We ran r²SCAN on trigonal TaCo2Sb2 in P-3m1 and found that its calculated Eg is 0.0 eV. We ran HSE06 on hexagonal YScH2Cl4 in P-6m2 and found that its calculated Eg is 4.2 eV. We ran PBEsol on monoclinic Ga6PAs5 in Cm and found that its calculated Eg is 0.6 eV. When Sr3Fe2O5 in Immm is calculated with v2-sregTM, the calculated Eg is 0.0 eV. When triclinic Rb2Cr2UO10 in P-1 is calculated with HSE06, the calculated Eg is 4.1 eV. When tetragonal LaY2Ga in P4/mmm is calculated with r²SCAN, the calculated Eg is 0.0 eV. When SrAgO2 in C2/m is calculated with r²SCAN, the calculated Eg is 0.8 eV. When trigonal IrSF in P3m1 is calculated with LDA, the calculated Eg is 1.0 eV.